Calculated properties

Ti<sub>7</sub>Te (space group No. 225) by PBEsol+DMFT → γ<sub>el</sub> 33.520 mJ/(mol K²)
Ir<sub>3</sub>Co<sub>2</sub> (space group No. 65) by PBEsol+DMFT → γ<sub>el</sub> 27.475 mJ/(mol K²)
CaCuO<sub>2</sub> (space group No. 123), +1% biaxial strain in the (100) plane by PBEsol+DMFT → γ<sub>el</sub> 3.924 mJ/(mol K²)
CoCu6 (space group R-3m) by PBEsol+DMFT → γ<sub>el</sub> 32.830 mJ/(mol K²)